{"compound": "tetragonal Sr3TiSiO7", "space_group": "#107", "method": "DFT-HSE06", "remark": "doubtful", "orientationally averaged effective hole mass (harmonic average) [m_e]": 4.967}
{"compound": "double perovskite LiBa2ReO6", "system": "CB electrons", "method": "HSE06 with spin–orbit coupling", "absolute Seebeck coefficient S(T = 300 K) at doping level N = 1e+18 cm⁻³ [μV/K]": -603, "absolute Seebeck coefficient S(T = 300 K) at doping level N = 1e+19 cm⁻³ [μV/K]": -406, "absolute Seebeck coefficient S(T = 300 K) at doping level N = 1e+20 cm⁻³ [μV/K]": -215, "absolute Seebeck coefficient S(T = 300 K) at doping level N = 1e+21 cm⁻³ [μV/K]": -71}
{"compound": "monoclinic LiAsO2", "space_group": "#11", "method": "r²SCAN+D3(BJ)", "E_form [eV per atom]": -1.67}
{"compound": "Sc2Pd9In", "space_group": "P4/mmm", "method": "DFT-r2SCAN", "In 5p PDOS per atom integrated over occupied states": 1.9, "centre of gravity of the occupied In 5p states with respect to the Fermi energy [eV]": -3.71}
{"compound": "orthorhombic Na3TlCl4", "space_group": "#47", "method": "r²SCAN+rVV10 shifted to the HSE06 gap", "zero-frequency electronic refractive index": 1.77, "high-frequency dielectric constant": 3.12, "refractive index at 589 nm": 1.81, "long-wavelength Δn": 0.064, "birefringence Δn at 589 nm": 0.079, "Abbe value": 24}
{"compound": "tetragonal LaRh2GaP", "space_group": "#129", "method": "DFT-r2SCAN", "remark": "metallic, and in good metals electrons carry most of the heat", "bulk modulus divided by modulus of rigidity": 3.06, "v_l [km/s]": 5.03, "v_t [km/s]": 2.40, "average sound velocity [km/s]": 2.70, "Θ_D [K]": 309, "minimum lattice thermal conductivity [W/mK]": 0.81}
{"compound": "tetragonal Ni6RuPt", "space_group": "#123", "method": "DFT-r2SCAN", "remark": "metallic, and in good metals electrons carry most of the heat", "bulk modulus divided by modulus of rigidity": 2.31, "v_l [km/s]": 5.51, "v_t [km/s]": 2.89, "average sound velocity [km/s]": 3.23, "Θ_D [K]": 423, "minimum lattice thermal conductivity [W/mK]": 1.2}
{"compound": "orthorhombic Ti3Zn2Sn", "space_group": "#65", "method": "DFT-r2SCAN", "main component V_zz of the EFG tensor at Zn [×10²¹ V/m²]": -6.26, "asymmetry parameter of the electric field gradient at Zn": 0.06, "Zn quadrupolar coupling magnitude [MHz]": 18.5, "highest NQR transition frequency for Zn [MHz]": 5.53, "main component V_zz of the EFG tensor at Sn [×10²¹ V/m²]": -13.0, "asymmetry parameter of the electric field gradient at Sn": 0.26}
{"compound": "orthorhombic Y2Ru2Al", "space_group": "#71", "method": "DFT-r2SCAN", "imaginary part of the interband dielectric function at 3 eV": 17, "imaginary part of the interband dielectric function at 5 eV": 6.3}
{"compound": "hexagonal LiVSeS", "space_group": "#186", "method": "DFT-r2SCAN", "electron effective mass m* [m_e]": 2.50}
{"compound": "NaCo2FeF8", "space_group": "Cmmm", "method": "DFT-HSE06", "maximum absolute local magnetic moment on Fe (atomic-sphere integration) [μ_B]": 4.11, "maximum absolute local magnetic moment on Co (atomic-sphere integration) [μ_B]": 2.63}
{"compound": "hexagonal Ca2AuZnSn2", "space_group": "#187", "method": "DFT-r2SCAN", "spectral reflectance R(λ) at 450 nm [%]": 49, "spectral reflectance R(λ) at 550 nm [%]": 65, "spectral reflectance R(λ) at 633 nm [%]": 56, "spectral reflectance R(λ) at 650 nm [%]": 54}
{"compound": "monoclinic ZrTiTe4", "space_group": "#10", "method": "TM", "N(E) within ~0.4 eV of E_F [states/eV per atom]": 0.433}
{"compound": "orthorhombic Yb(OH)2Cl", "space_group": "#62", "method": "r²SCAN+rVV10", "electron effective mass for density of states calculations [m_e]": 43, "electron effective density of states (Nc) at 300 K [per cm³]": 7e+21, "energy difference from the first conduction band to the next with the same spin [eV]": 0.00, "m_h* [m_e]": 2.1, "in-plane hole effective mass [m_e]": 1.7, "density-of-states mass m_d* for holes [m_e]": 2.8}
{"compound": "trigonal MgMnAsO6", "space_group": "#163", "system": "temp. 300 K", "method": "r²SCAN+U", "remark": "metallic, and in good metals electrons carry most of the heat; the lattice part leaves out scattering by electrons, so may be too high", "κ_L along a in a single 100 nm grain [W/mK]": 7.2, "single-grain lattice thermal conductivity κ_l (b axis, 100 nm grain) [W/mK]": 7.2, "κ_L ∥ c (within one 100 nm grain) [W/mK]": 3.3}
{"compound": "monoclinic RbHS2O7", "space_group": "#14", "method": "DFT-r2SCAN", "⟨q_Bader⟩(Rb) [e]": 0.93, "⟨q_Bader⟩(H) [e]": 0.68, "⟨q_Bader⟩(S) [e]": 3.96, "⟨q_Bader⟩(O) [e]": -1.36}
{"compound": "tetragonal NpRu2Si2", "space_group": "#139", "method": "MACE-MPA-0 (machine-learned potential)", "Hill-averaged shear modulus G_H [GPa]": 49.20, "VRH-averaged elastic modulus E [GPa]": 132.1, "C11 [GPa]": 177.3, "C12 [GPa]": 139.6, "C13 [GPa]": 99.47, "C33 [GPa]": 226.0}
{"compound": "orthorhombic ThFeCH", "space_group": "#47", "method": "DFT-r2SCAN", "incompressibility [GPa]": 147}
{"compound": "rhombohedral Sr6N2Te3", "space_group": "#167", "method": "r²SCAN+rVV10", "band-gap shift per unit pressure [meV/GPa]": 69.3, "calculated hydrostatic deformation potential of the gap (dE_g/dlnV) [eV]": -3.00, "calculated volume deformation potential of the minimum direct band gap [eV]": -3.00, "bulk modulus [GPa]": 43.4}
{"compound": "tetragonal Mg2Ge", "space_group": "#129", "method": "DFT-HSE06", "calculated E_g [eV]": 0.00, "experiment": "Mg2Ge (antifluorite, Fm-3m): band gap 0.54 eV (298 K, indirect)"}
{"compound": "FeSi", "space_group": "Pm-3m", "system": "+1% biaxial strain in the (110) plane", "method": "DFT-r2SCAN", "density [g/cc]": 6.797, "mean NN distance [angstrom]": 2.356, "shortest Fe–neighbor distance in the first coordination shell [angstrom]": 2.356, "longest Fe–neighbour distance in the first coordination sphere [angstrom]": 2.385, "(110) out-of-plane strain [%]": -0.821, "experiment": "unstrained FeSi (P213): density 6.1 g/cm³"}
{"compound": "trigonal SrCoRuO6(10-11)", "space_group": "#149", "system": "terminated by a half layer of O over Co", "method": "r²SCAN+U", "work function Φ [eV]": 5.34}
{"compound": "rhombohedral NdAu3Al7", "space_group": "#167", "method": "DFT-r2SCAN", "ε_1 at 633 nm": 5.7, "optical dielectric constant (imaginary part, 633 nm)": 32}
{"compound": "trigonal Sn3C", "space_group": "#164", "method": "DFT-r2SCAN", "E_form [eV per atom]": 0.58}
{"compound": "orthorhombic La2Pt", "space_group": "#62", "method": "DFT-r2SCAN", "elastic tensor component C11 [GPa]": 71.9, "elastic tensor component C12 [GPa]": 40.9, "elastic tensor component C13 [GPa]": 42.3, "elastic tensor component C22 [GPa]": 70.6, "elastic tensor component C23 [GPa]": 44.2, "elastic tensor component C33 [GPa]": 73.1}
{"compound": "monoclinic Na3Co2MnO6", "space_group": "#12", "method": "r²SCAN+U shifted to the HSE06 gap", "refractive index at 589 nm at 8° to the c axis": 1.97, "refractive index at 589 nm in a direction 13° from the a axis": 2.22, "refractive index at 589 nm in a direction 7° from the b axis": 2.26}
{"compound": "monoclinic Rb2WO4", "space_group": "#12", "method": "DFT-r2SCAN", "E_coh (SOC) [eV per atom]": 5.28}
{"compound": "monoclinic Ag2HgGeS4", "space_group": "#7", "system": "H at an interstitial site", "method": "DFT-HSE06", "(+/0) charge transition level above the VBM [eV]": 1.52, "(+/0) charge transition level below the CBM [eV]": 0.01}
{"compound": "rhombohedral Ba3W2O9", "space_group": "#166", "system": "Ca-on-Ba substitution (site 1 of 2), site fraction 1/12", "method": "DD-r²SCANH", "calculated largest gap near E_F [eV]": 5.025, "calculated energy of the lowest unoccupied state relative to the highest occupied state [eV]": 5.025}
{"compound": "monoclinic Cs2Pt3O8", "space_group": "#12", "method": "DFT-r2SCAN", "remark": "without LO-TO splitting", "maximum zone-center phonon frequency (no LO-TO splitting) [cm-1]": 631}
{"compound": "monoclinic NaHSeO4", "space_group": "#14", "system": "temp. 300 K", "method": "DFT-r2SCAN", "cubic anharmonicity of the forces at classical thermal amplitudes as a percentage of the harmonic term": 17}
{"compound": "La2PtGe", "space_group": "P21/m", "method": "DFT-r2SCAN", "main component V_zz of the EFG tensor at Ge [×10²¹ V/m²]": 4.68, "asymmetry parameter of the electric field gradient at Ge": 0.93, "Ge quadrupolar coupling magnitude [MHz]": 22.2, "highest NQR transition frequency for Ge [MHz]": 3.43}